Simulation summary

Crystal  Space group  Theory  Result
α-Fe6Ga5  -  r²SCAN  volume of the conventional unit cell (44 atoms) 579.0 Å³
Ba8SbAs3  Amm2  r²SCAN+SOC  volume of the conventional unit cell 950.4 Å³; number of formula units Z 2